Simulation summary

Calculations on AuInTeSe (space group P4mm) with PBEsol yield a unit cell volume (8 atoms) of 190.7 Å³. With r2SCAN, we obtain for tetragonal FeMn4 (space group I4/m, tetragonal) a cell volume V (Z = 2) of 129.8 Å³. Calculations on orthorhombic PtCuSbS2 (space group Cmc21, orthorhombic) with HSE06+D3 yield a volume of the unit cell of 365.0 Å³ and a number of atoms in the cell of 20. With r2SCAN, we obtain for rhombohedral Na4BrO12Cl3 (space group R3, rhombohedral) a unit cell volume (hexagonal axes) of 854.4 Å³ and a number of formula units Z of 3. With LAK, we obtain for Sr2ScNbO6 (space group P4/mmm) a volume of the unit cell (10 atoms) of 138.1 Å³. With PBEsol, we obtain for MgGa2SiO6 (space group R3) a volume of the conventional unit cell (hexagonal axes) of 277.0 Å³ and a number of formula units Z of 3. With r2SCANh, we obtain for rhombohedral InBe6Zn6CuS14 (space group R3, rhombohedral) a unit cell volume (hexagonal axes) of 1473 Å³, a number of atoms in the cell of 84 and a volume per atom of 17.53 Å³. Calculations on Mg3Zn2O5 (space group R-3m) with rigid-ion Morse (force field) yield a unit cell volume (hexagonal axes) of 280.0 Å³ and a number of formula units Z of 3. With r2SCAN+D4, we obtain for trigonal SiPCl (space group P3m1, trigonal) a conventional cell volume (Z = 1) of 68.04 Å³. With r2SCAN+SOC, we obtain for tetragonal BiIn2CuSe2 (space group I-4m2, tetragonal) a volume of the unit cell (Z = 2) of 346.9 Å³. With GAM, we obtain for rhombohedral ordered ZnAl1.5Ga0.5Se4 (space group R-3m, rhombohedral) a unit cell volume (hexagonal axes, 42 atoms) of 960.0 Å³ and a volume per atom of 22.86 Å³. Calculations on monoclinic Ta5ZrC2 (space group P21/m, monoclinic) with r2SCAN yield a conventional cell volume of 1239 Å³, a number of formula units Z of 10 and a volume per atom of 15.49 Å³. Calculations on orthorhombic InB4N3P2 (space group Imm2, orthorhombic) with vdW-DF-cx yield a cell volume V of 202.9 Å³, a number of formula units Z of 2 and a volume per atom of 10.15 Å³. With r2SCAN, we obtain for tetragonal ZnTi2ZrN (space group P4/mmm, tetragonal) a conventional cell volume (Z = 1) of 74.85 Å³. Calculations on rhombohedral ZnNiY2O6 (space group R-3, rhombohedral) with MACE-MPA-0 (machine-learned potential) yield a volume of the conventional unit cell (hexagonal axes) of 334.4 Å³, a number of formula units Z of 3 and a volume per atom of 11.15 Å³. With HSE06, we obtain for trigonal ZnHg2Be3S6 (space group P3m1, trigonal) a unit cell volume (12 atoms) of 224.6 Å³. With r2SCAN, we obtain for cubic SnZrPt2 (space group Fm-3m, cubic) a unit cell volume (16 atoms) of 292.3 Å³ and a volume per atom of 18.27 Å³. Calculations on elpasolite BiNaCs2F6 with PBEsol yield a unit cell volume of 764.8 Å³ and a number of formula units Z of 4. With r2SCAN+rVV10, we obtain for orthorhombic ordered Mg0.8Hg0.2Se0.4Te0.6 (space group Imm2, orthorhombic) a unit cell volume of 610.1 Å³ and a number of atoms in the cell of 20. Calculations on tetragonal Ag4O5Se (space group I-4, tetragonal) with HSE06 yield a volume of the unit cell of 340.4 Å³ and a number of formula units Z of 2. With r2SCAN, we obtain for tetragonal Ga2Ti5N (space group I4/mmm, tetragonal) a volume of the conventional unit cell (Z = 2) of 232.5 Å³ and a volume per atom of 14.53 Å³. Calculations on monoclinic Al2VTaSc2As2 (space group Pm, monoclinic) with MACE-MPA-0 (machine-learned potential) yield a unit-cell volume of 138.1 Å³, a number of formula units Z of 1 and a volume per atom of 17.27 Å³. Calculations on CuCrAsI (space group R3m) with PET-OMat-S (machine-learned potential) yield a conventional cell volume (hexagonal axes) of 272.5 Å³ and a number of atoms in the cell of 12. With r2SCAN, we obtain for tetragonal NdLaS2F2 (space group P4mm, tetragonal) a unit-cell volume (6 atoms) of 111.3 Å³ and a volume per atom of 18.55 Å³.